Simulation summary

r2SCAN with the gap of HSE06, with independent particles gives pyrochlore Ru₂Tl₂O₇ a film's extinction coefficient k at 365 nm of 1.53 and a film's refractive index n at 365 nm of 2.52.